DFT results

| Compound | Space group | Theory | Volume of the conventional unit cell [Å³] | Number of formula units Z | Volume per atom [Å³] |
|---|---|---|---|---|---|
| CaAsP2 | C2/m | r²SCAN | 341.6 | 4 | 21.35 |